At the r²SCAN level, Pt3NiY2Ge4 [No. 115] shows a nearest-neighbour Pt–Ge distance of 2.44 Å, a nearest-neighbour Ni–Ge distance of 2.46 Å and a nearest-neighbour Y–Ge distance of 3.16 Å.